- monoclinic AcLaTl2Te3Se [Cm, monoclinic], Cm configuration, 50% heteroatomic pairs: PET-OMat-S (machine-learned potential) mean atomic volume 38.7 Å^3/atom
- orthorhombic MgZn2S3 [Cmc21, orthorhombic]: DFT-r2SCAN mean atomic volume 20.6 Å^3/atom